{"compound": "BaRuN3", "space_group": "Pmc21", "method": "PBEsol+DMFT", "electronic specific heat coefficient [mJ/(mol K²)]": 4.205}
{"compound": "Sr8Ag2Zn", "space_group": "C2/m", "method": "r2SCAN", "formation energy relative to the convex hull [meV atom⁻¹]": 64, "energy of cohesion [eV/atom]": 2.04, "electronic density of states at the Fermi level N(E_F) [per eV per atom]": 0.74, "bare Sommerfeld coefficient [mJ/(mol K²)]": 19.2, "density [g cm⁻³]": 3.67}